Simulation summary

## Zr2VCrGe2 [Immm]
SevenNet-0 (machine-learned potential) results
cell volume (12 atoms): 200.7 Å³

## Tl4H4TeSe3 [P1]
r2SCAN+D3(BJ) results
cell volume (Z = 1): 321.3 Å³

## SeO2 [P212121]
HSE06+D3 results
cell volume (12 atoms): 181.6 Å³

## ReSnSeTe3 [P3m1]
rev-vdW-DF2 results
cell volume: 162.8 Å³
number of atoms in the cell: 6
volume per atom: 27.14 Å³

## AlZn2 [C2/c]
r²SCAN results
cell volume: 184.1 Å³
number of formula units Z: 4

## AuTi4AsN2 [P-6m2]
MACE-MPA-0 (machine-learned potential) results
cell volume (8 atoms): 106.3 Å³

## Zn3Mn2MgSe6 [P-62m]
SevenNet-0 (machine-learned potential) results
cell volume: 279.8 Å³
number of atoms in the cell: 12

## Co5Fe [Cmmm]
r²SCAN results
cell volume: 133.4 Å³
number of atoms in the cell: 12

## FeMnKO4 [P21/m]
r2SCAN+U results
cell volume (14 atoms): 188.6 Å³

## Ca6Ba [C2/m]
r²SCAN results
cell volume: 644.8 Å³
number of atoms in the cell: 14
volume per atom: 46.06 Å³

## NiPd2Sc3 [P4/mmm]
MACE-MPA-0 (machine-learned potential) results
cell volume (6 atoms): 104.4 Å³
volume per atom: 17.41 Å³

## PtAu2Cu9 [P-3m1]
BLYP results
cell volume: 170.9 Å³
number of atoms in the cell: 12

## SnIn2ZnO6 [Pna21]
r2SCAN+rVV10 results
cell volume: 499.2 Å³
number of formula units Z: 4

## L12 Mn3Ge
MS-PBEl results
remark: doubtful
cell volume: 49.47 Å³
number of atoms in the cell: 4

## SrAg2S2 [I41/amd]
r²SCAN results
cell volume (Z = 4): 478.1 Å³

## L12 Pt3Ti [Pm-3m]
PET-OMat-S (machine-learned potential) results
cell volume: 61.39 Å³
number of atoms in the cell: 4

## 2H-WTe2 [P63/mmc]
r2SCAN+rVV10 results
cell volume (6 atoms): 154.2 Å³

## PbRb2Cl6 [Fm-3m]
r2SCAN+rVV10 results
cell volume: 1040 Å³
number of formula units Z: 4

## AgRhSr2 [P4/mmm]
HSE06 results
cell volume (4 atoms): 107.1 Å³

## Rb2NiMnCl6 [P4/mmm]
r2SCAN+U results
cell volume (10 atoms): 244.8 Å³

## InGaAsP [R3m]
HSE06 results
cell volume (hexagonal axes, 12 atoms): 291.8 Å³

## GaInTe2 [Cm]
LDA results
cell volume: 447.9 Å³
number of formula units Z: 4

## Mg2VO4 [Fd-3m]
GGA-PBEsol results
cell volume: 577.1 Å³
number of formula units Z: 8
volume per atom: 10.31 Å³

## ZnHg2CdTe4 [Cm]
r²SCAN results
cell volume: 539.7 Å³
number of formula units Z: 2

## scheelite YLiF4
r2SCAN0 results
cell volume (24 atoms): 281.5 Å³

## CuAu-ordered Ga2PAs [P-4m2]
GGA-PBE results
cell volume: 89.68 Å³
number of formula units Z: 1

## SnNa2Te3 [Cmc21]
GGA-PBEsol results
cell volume: 920.1 Å³
number of atoms in the cell: 24
volume per atom: 38.34 Å³

## MgAg2GeSe2Te2 [P1]
PET-MAD-S 1.6 (machine-learned potential) results
cell volume (16 atoms): 466.3 Å³
volume per atom: 29.14 Å³

## Rh3IrCr12 [Fm-3]
SevenNet-l3i5 (machine-learned potential) results
cell volume (64 atoms): 797.5 Å³

## Bi4Te3Se3 [R3m]
r2SCAN+D4 results
cell volume (hexagonal axes, 30 atoms): 968.7 Å³

## Pt3CuO4 [Pm-3n]
r²SCAN results
cell volume: 184.6 Å³
number of atoms in the cell: 16

## Ta3W4Ti [Pmm2]
PET-OMAD-S (machine-learned potential) results
cell volume: 133.1 Å³
number of formula units Z: 1